{"compound": "MgGaIO₆", "space_group": "P3̄1c", "method": "r2SCAN", "main component Vzz of the EFG tensor at Mg [×10²¹ V/m²]": -0.059, "asymmetry parameter of the electric field gradient at Mg": 0.00, "Mg quadrupolar coupling magnitude [MHz]": 0.284, "highest zero-field quadrupole resonance frequency of the Mg nuclei [MHz]": 0.085, "main component Vzz of the EFG tensor at Ga [×10²¹ V/m²]": 2.63, "asymmetry parameter of the electric field gradient at Ga": 0.00}
{"compound": "WPt₆Cu", "space_group": "P4/mmm", "method": "r2SCAN", "mean Bader atomic volume of tungsten [Å³]": 12.3, "mean Bader atomic volume of platinum [Å³]": 16.0, "mean Bader atomic volume of copper [Å³]": 10.4}
{"compound": "C₃₄H₂₈CaN₂O₈P₂", "space_group": "C2", "method": "r²SCAN+rVV10", "layer height h from lowest to highest nucleus [angstrom]": 10.06, "interlayer spacing in the crystal [angstrom]": 11.01, "nearest atom-pair distance across the interlayer gap [angstrom]": 2.51}
{"compound": "BaCdGa2Al", "space_group": "I-4m2", "method": "PBEsol", "formation energy [eV atom⁻¹]": -0.40}
{"compound": "V5Ru2Os", "space_group": "I4/mmm", "method": "r²SCAN+rVV10", "formation energy [eV atom⁻¹]": -0.39}
{"compound": "BaSBr", "space_group": "Immm", "method": "PET-OMAD-S (machine-learned potential)", "lowest ω_opt(Γ) (< 0 if imaginary) [cm-1]": 48.13}
{"compound": "MgBe₈P₆", "space_group": "P2/c", "method": "HSE06", "computed E_gap [eV]": 1.69}
{"compound": "CaTm₂S₄", "space_group": "Pnma", "method": "r2SCAN", "B0 [GPa]": 71}
{"compound": "titanium(III) oxide", "space_group": "Immm", "method": "HSE06", "computed E_gap [eV]": 0.00, "observed": "Ti2O3 (corundum, R-3c): band gap 0.1 eV (approximate, low-temperature insulating phase)"}
{"compound": "Sr6Ge2NS", "space_group": "P21/c", "method": "r²SCAN+rVV10", "average Bader charge of Sr [e]": 1.34, "average Bader charge of Ge [e]": -2.21, "average Bader charge of N [e]": -2.05, "average Bader charge of S [e]": -1.59}
{"compound": "KCr₅S₈", "space_group": "C2/m", "method": "r²SCAN shifted to the HSE06 gap", "computed blueshift of the absorption onset from the bandgap [eV]": 0.35, "direct-transition absorption onset at α = 10 × 10⁴ cm⁻¹ [eV]": 2.54, "direct absorption coefficient at 589 nm [per μm]": 0.00, "ideal PCE at 0.5 μm absorber thickness (direct transitions only) [%]": 14.7}
{"compound": "TbFeGe₂", "space_group": "P2₁/m", "method": "r2SCAN", "main component Vzz of the EFG tensor at Fe [×10²¹ V/m²]": 3.21, "asymmetry parameter of the electric field gradient at Fe": 0.37}
{"compound": "Cu₂HfS₃", "space_group": "P2₁/m", "system": "electron carriers", "method": "r²SCAN+SOC", "remark": "The undoped crystal's own electrons and holes change the coefficient by 10 μV/K or more up to 10¹⁸ per cm³ at 600 K and up to 10¹⁹ at 900 K, and the second set's often at heavier doping and lower temperature too. Those values hang on the gap, and on giving electrons and holes the same relaxation time. r2SCAN usually makes a gap too narrow", "maximum power factor per unit relaxation time (PF/τ) at 300 K [×10¹⁰ W/(m K² s)]": 14, "maximum power factor per unit relaxation time (PF/τ) at 600 K [×10¹⁰ W/(m K² s)]": 22, "maximum power factor per unit relaxation time (PF/τ) at 900 K [×10¹⁰ W/(m K² s)]": 28}
{"compound": "BaHgCdBr₆", "space_group": "P312", "method": "HSE06", "computed E_gap [eV]": 3.32}
{"compound": "Cs₄Mg₃H₁₀", "space_group": "Cmce", "system": "V_Mg, Wyckoff site 8f, x = 0, y = 0.12, z = 0.84, chemical potentials fixed by the decomposition phases", "method": "r²SCAN with HSE06 band edges", "ΔHf (EF = E_VBM + Eg/2) [eV]": 2.14}
{"compound": "CaGe3", "space_group": "R-3m", "method": "r2SCAN", "density of states at the Fermi level [per eV per atom]": 0.38}
{"compound": "Zn₂Ge₃O₈", "space_group": "P4₃32", "system": "(110)-oriented surface, top layer half a layer of Ge₄O₄, then 2 O", "method": "r2SCAN", "E − E_VBM of occupied surface states [eV]": 0.59, "scalar surface stress ½ Tr f (positive if tensile) [N/m]": -2.0}
{"compound": "ordered Ta₀.₅Nb₀.₅I₃Br", "space_group": "C2", "system": "-0.75% axial strain in the [010] direction", "method": "r²SCAN+D3(BJ)", "computed E_gap [eV]": 0.40}
{"compound": "YSc₂H₃I₆", "space_group": "Cm", "method": "LDA", "remark": "doubtful", "average electron effective mass [m₀]": 1.20}
{"compound": "Sr₃ZnIn₂", "space_group": "Cmmm", "method": "r2SCAN", "real part of the dielectric function at 633 nm": -7.6, "imaginary relative permittivity (2nk) at 633 nm": 12}
{"compound": "NbVCSe2", "space_group": "P3m1", "method": "r²SCAN+rVV10", "real part of the dielectric function at 633 nm": 9.4, "imaginary relative permittivity (2nk) at 633 nm": 16}
{"compound": "Ca₂Sc₂O₅", "space_group": "Pbam", "system": "Hᵢ", "method": "r²SCAN, against HSE06's band edges", "depth of the donor charge transition level from the CBM [eV]": 1.38, "deepest defect level measured from the nearest band edge [eV]": 1.38, "acceptor ionization energy [eV]": 3.59, "defect formation energy of the +1 hydrogen interstitial at the valence band edge with respect to gaseous H₂ [eV]": -1.76}
{"compound": "LaZr4N5", "space_group": "I4/m", "method": "r2SCAN", "Wulff shape elongation": 1, "flatness of the Wulff construction": 1.14, "fractional area of the dominant set of symmetry-equivalent faces on the Wulff polyhedron [%]": 50, "weighted surface energy of the Wulff shape [J m⁻²]": 1.09, "formation energy ΔEf for a 5 nm crystallite [eV atom⁻¹]": -1.608, "sphericity Ψ of the equilibrium particle shape": 0.83}
{"compound": "Ho/AlGaSb₂(110)", "method": "r²SCAN with HSE06 band edges", "remark": "this method failed a lab check: a barrier's change between two contacts on one III–V crystal; this method failed a lab check: a barrier's change between two nitrides or other such compounds on Si or Ge; 4f levels left out", "barrier height ΦBn [eV]": 0.255, "barrier height ΦBp [eV]": 0.593}